DFT results

* Zr-Pt-Pd-Ga compound Zr2PtPdGa2 (#187): OFR2 formation energy -0.85 eV per atom